{"formula": "Rb3Sr2RuO6", "sg": "C2/m", "xc": "r2SCAN shifted to the HSE06 gap", "refractive index n (λ → ∞)": 1.98, "high-frequency relative permittivity": 3.94, "index of refraction n for 589 nm light": 2.07, "Δn(λ → ∞)": 0.040, "optical anisotropy Δn (589 nm)": 0.048, "Abbe's number": 13}
{"formula": "monoclinic Tl3OF", "sg": "No. 11", "xc": "r2SCAN+rVV10 shifted to the HSE06 gap", "refractive index n (λ → ∞)": 2.66, "high-frequency relative permittivity": 7.09, "index of refraction n for 589 nm light": 3.20, "Δn(λ → ∞)": 0.270, "optical anisotropy Δn (589 nm)": 0.460, "energy at which direct absorption first reaches 1 per micrometre [eV]": 1.45}
{"formula": "cubic Ca6SnO8", "sg": "No. 225", "xc": "r2SCAN shifted to the HSE06 gap", "refractive index n (λ → ∞)": 1.79, "high-frequency relative permittivity": 3.22, "index of refraction n for 589 nm light": 1.82, "Abbe's number": 42, "energy at which direct absorption first reaches 1 per micrometre [eV]": 4.94, "calculated onset energy in excess of the band gap Eg [eV]": 0.03}
{"formula": "Cs2Mn3Br8", "sg": "C2/m", "xc": "r2SCAN+U+rVV10 shifted to the HSE06 gap", "refractive index n (λ → ∞)": 1.78, "high-frequency relative permittivity": 3.15, "index of refraction n for 589 nm light": 1.81, "Δn(λ → ∞)": 0.006, "optical anisotropy Δn (589 nm)": 0.005, "Abbe's number": 31}
{"formula": "rhombohedral Y6ReO12", "sg": "No. 148", "xc": "r2SCAN shifted to the HSE06 gap", "refractive index n (λ → ∞)": 2.06, "high-frequency relative permittivity": 4.25, "index of refraction n for 589 nm light": 2.08, "Δn(λ → ∞)": 0.044, "optical anisotropy Δn (589 nm)": 0.024, "energy at which direct absorption first reaches 1 per micrometre [eV]": 1.79}
{"formula": "orthorhombic Bi2CuScS5", "sg": "No. 36", "xc": "r2SCAN shifted to the HSE06 gap", "refractive index n (λ → ∞)": 2.98, "high-frequency relative permittivity": 8.90, "index of refraction n for 589 nm light": 3.45, "Δn(λ → ∞)": 0.120, "optical anisotropy Δn (589 nm)": 0.130, "energy at which direct absorption first reaches 1 per micrometre [eV]": 2.04}
{"formula": "monoclinic Cs2Al2O3F2", "sg": "No. 12", "xc": "r2SCAN shifted to the HSE06 gap", "refractive index n (λ → ∞)": 1.56, "high-frequency relative permittivity": 2.44, "index of refraction n for 589 nm light": 1.57, "Δn(λ → ∞)": 0.011, "optical anisotropy Δn (589 nm)": 0.011, "Abbe's number": 65}
{"formula": "orthorhombic Bi12FeO20", "sg": "No. 23", "xc": "r2SCAN+U shifted to the HSE06 gap", "refractive index n (λ → ∞)": 2.34, "high-frequency relative permittivity": 5.46, "index of refraction n for 589 nm light": 2.40, "Δn(λ → ∞)": 0.037, "optical anisotropy Δn (589 nm)": 0.119, "energy at which direct absorption first reaches 1 per micrometre [eV]": 1.97}
{"formula": "cubic Cs2TlCeF6", "sg": "No. 225", "xc": "r2SCAN+U shifted to the HSE06 gap", "refractive index n (λ → ∞)": 1.55, "high-frequency relative permittivity": 2.39, "index of refraction n for 589 nm light": 1.56, "Abbe's number": 52, "energy at which direct absorption first reaches 1 per micrometre [eV]": 5.50, "calculated onset energy in excess of the band gap Eg [eV]": 1.59}
{"formula": "monoclinic LiAg2PuO4", "sg": "No. 10", "xc": "r2SCAN shifted to the HSE06 gap", "refractive index n (λ → ∞)": 2.26, "high-frequency relative permittivity": 5.12, "index of refraction n for 589 nm light": 2.38, "Δn(λ → ∞)": 0.266, "optical anisotropy Δn (589 nm)": 0.305, "energy at which direct absorption first reaches 1 per micrometre [eV]": 3.04}
{"formula": "trigonal AgBiNiF6", "sg": "No. 163", "xc": "r2SCAN+U shifted to the HSE06 gap", "refractive index n (λ → ∞)": 1.66, "high-frequency relative permittivity": 2.77, "index of refraction n for 589 nm light": 1.69, "Δn(λ → ∞)": 0.055, "optical anisotropy Δn (589 nm)": 0.056, "Abbe's number": 39}
{"formula": "triclinic C34H22N2S6", "sg": "No. 2", "xc": "r2SCAN+rVV10 shifted to the HSE06 gap", "refractive index n (λ → ∞)": 2.37, "high-frequency relative permittivity": 5.61, "Δn(λ → ∞)": 1.066, "optical anisotropy Δn (589 nm)": 1.705, "energy at which direct absorption first reaches 1 per micrometre [eV]": 1.09}
{"formula": "trigonal W3Te4Se2", "sg": "No. 156", "xc": "r2SCAN shifted to the HSE06 gap with spin–orbit coupling", "refractive index n (λ → ∞)": 3.69, "high-frequency relative permittivity": 13.6, "index of refraction n for 589 nm light": 4.09, "Δn(λ → ∞)": 0.810, "optical anisotropy Δn (589 nm)": 0.829, "energy at which direct absorption first reaches 1 per micrometre [eV]": 1.20}
{"formula": "orthorhombic Rb2MoSe4", "sg": "No. 62", "xc": "r2SCAN+rVV10 shifted to the HSE06 gap", "refractive index n (λ → ∞)": 2.55, "high-frequency relative permittivity": 6.52, "index of refraction n for 589 nm light": 3.68, "Δn(λ → ∞)": 0.086, "optical anisotropy Δn (589 nm)": 0.447, "energy at which direct absorption first reaches 1 per micrometre [eV]": 1.78}
{"formula": "triclinic C5H13N3O4S", "sg": "No. 2", "xc": "r2SCAN+rVV10 shifted to the HSE06 gap", "refractive index n (λ → ∞)": 1.72, "high-frequency relative permittivity": 2.95, "index of refraction n for 589 nm light": 1.76, "Δn(λ → ∞)": 0.321, "optical anisotropy Δn (589 nm)": 0.361, "Abbe's number": 24}
{"formula": "monoclinic Mn11Fe(PO4)12", "sg": "No. 6", "xc": "r2SCAN+U shifted to the HSE06 gap", "refractive index n (λ → ∞)": 1.87, "high-frequency relative permittivity": 3.50, "index of refraction n for 589 nm light": 1.94, "Δn(λ → ∞)": 0.113, "optical anisotropy Δn (589 nm)": 0.138, "Abbe's number": 13}
{"formula": "monoclinic C12H9Cl2N5OZn2", "sg": "No. 15", "xc": "r2SCAN+rVV10 shifted to the HSE06 gap", "refractive index n (λ → ∞)": 1.80, "high-frequency relative permittivity": 3.23, "index of refraction n for 589 nm light": 1.84, "Δn(λ → ∞)": 0.253, "optical anisotropy Δn (589 nm)": 0.287, "Abbe's number": 23}
{"formula": "Ra2AlCmO5", "sg": "P21/m", "xc": "r2SCAN shifted to the HSE06 gap", "refractive index n (λ → ∞)": 1.92, "high-frequency relative permittivity": 3.70, "index of refraction n for 589 nm light": 1.96, "Δn(λ → ∞)": 0.039, "optical anisotropy Δn (589 nm)": 0.042, "Abbe's number": 39}
{"formula": "triclinic C24H30Cd2N2O10", "sg": "No. 2", "xc": "r2SCAN+rVV10 shifted to the HSE06 gap", "refractive index n (λ → ∞)": 1.70, "high-frequency relative permittivity": 2.90, "index of refraction n for 589 nm light": 1.73, "Δn(λ → ∞)": 0.170, "optical anisotropy Δn (589 nm)": 0.188, "Abbe's number": 36}
{"formula": "monoclinic Cs3Ce2AcTe6", "sg": "No. 12", "xc": "r2SCAN+rVV10 shifted to the HSE06 gap", "refractive index n (λ → ∞)": 2.20, "high-frequency relative permittivity": 4.84, "index of refraction n for 589 nm light": 2.31, "Δn(λ → ∞)": 0.083, "optical anisotropy Δn (589 nm)": 0.110, "energy at which direct absorption first reaches 1 per micrometre [eV]": 3.62}
{"formula": "C6H5N5", "sg": "P-1", "xc": "r2SCAN+rVV10 shifted to the HSE06 gap", "refractive index n (λ → ∞)": 1.80, "high-frequency relative permittivity": 3.23, "index of refraction n for 589 nm light": 1.84, "Δn(λ → ∞)": 0.490, "optical anisotropy Δn (589 nm)": 0.537, "Abbe's number": 26}
{"formula": "triclinic BaCa2CuF8", "sg": "No. 2", "xc": "r2SCAN shifted to the HSE06 gap", "refractive index n (λ → ∞)": 1.46, "high-frequency relative permittivity": 2.14, "index of refraction n for 589 nm light": 1.47, "Δn(λ → ∞)": 0.028, "optical anisotropy Δn (589 nm)": 0.031, "Abbe's number": 95}
{"formula": "Ta2VF12", "sg": "P-1", "xc": "r2SCAN+U+rVV10 shifted to the HSE06 gap", "refractive index n (λ → ∞)": 1.61, "high-frequency relative permittivity": 2.59, "index of refraction n for 589 nm light": 1.65, "Δn(λ → ∞)": 0.022, "optical anisotropy Δn (589 nm)": 0.041, "Abbe's number": 12}
{"formula": "monoclinic Ba6Bi3P", "sg": "No. 14", "xc": "r2SCAN+rVV10 shifted to the HSE06 gap", "refractive index n (λ → ∞)": 2.97, "high-frequency relative permittivity": 8.84, "index of refraction n for 589 nm light": 3.75, "Δn(λ → ∞)": 0.098, "optical anisotropy Δn (589 nm)": 0.213, "energy at which direct absorption first reaches 1 per micrometre [eV]": 1.14}
{"formula": "monoclinic C6H10BaNiO11", "sg": "No. 9", "xc": "r2SCAN+U+rVV10 shifted to the HSE06 gap", "refractive index n (λ → ∞)": 1.60, "high-frequency relative permittivity": 2.56, "index of refraction n for 589 nm light": 1.62, "Δn(λ → ∞)": 0.103, "optical anisotropy Δn (589 nm)": 0.110, "Abbe's number": 55}
{"formula": "monoclinic Li2GaAlSi2O8·2H2O", "sg": "No. 4", "xc": "r2SCAN shifted to the HSE06 gap", "refractive index n (λ → ∞)": 1.53, "high-frequency relative permittivity": 2.33, "index of refraction n for 589 nm light": 1.54, "Δn(λ → ∞)": 0.024, "optical anisotropy Δn (589 nm)": 0.024, "Abbe's number": 74}
{"formula": "tetragonal Cs2CdPdF6", "sg": "No. 139", "xc": "r2SCAN shifted to the HSE06 gap", "refractive index n (λ → ∞)": 1.62, "high-frequency relative permittivity": 2.63, "index of refraction n for 589 nm light": 1.65, "Δn(λ → ∞)": 0.056, "optical anisotropy Δn (589 nm)": 0.058, "Abbe's number": 30}
{"formula": "rhombohedral YMoF6", "sg": "No. 148", "xc": "r2SCAN+U shifted to the HSE06 gap", "refractive index n (λ → ∞)": 1.49, "high-frequency relative permittivity": 2.22, "index of refraction n for 589 nm light": 1.50, "Δn(λ → ∞)": 0.003, "optical anisotropy Δn (589 nm)": 0.003, "Abbe's number": 51}
{"formula": "cubic KLi3U4S12", "sg": "No. 204", "xc": "r2SCAN shifted to the HSE06 gap", "refractive index n (λ → ∞)": 2.65, "high-frequency relative permittivity": 7.05, "index of refraction n for 589 nm light": 3.05, "energy at which direct absorption first reaches 1 per micrometre [eV]": 2.54, "calculated onset energy in excess of the band gap Eg [eV]": 0.32, "energy at which direct absorption first reaches 10 per micrometre [eV]": 2.59}
{"formula": "monoclinic MgNb3O8", "sg": "No. 8", "xc": "r2SCAN shifted to the HSE06 gap", "refractive index n (λ → ∞)": 3.58, "high-frequency relative permittivity": 12.8, "index of refraction n for 589 nm light": 1.38, "Δn(λ → ∞)": 1.874, "optical anisotropy Δn (589 nm)": 1.123, "energy at which direct absorption first reaches 1 per micrometre [eV]": 0.81}
{"formula": "berthierite (FeSb2S4)", "xc": "r2SCAN shifted to the HSE06 gap", "refractive index n (λ → ∞)": 3.10, "high-frequency relative permittivity": 9.63, "index of refraction n for 589 nm light": 3.54, "Δn(λ → ∞)": 0.322, "optical anisotropy Δn (589 nm)": 0.383, "energy at which direct absorption first reaches 1 per micrometre [eV]": 1.85}
{"formula": "trigonal Tl6Ge2O7", "sg": "No. 147", "xc": "r2SCAN shifted to the HSE06 gap", "refractive index n (λ → ∞)": 2.10, "high-frequency relative permittivity": 4.41, "index of refraction n for 589 nm light": 2.23, "Δn(λ → ∞)": 0.019, "optical anisotropy Δn (589 nm)": 0.025, "energy at which direct absorption first reaches 1 per micrometre [eV]": 3.17}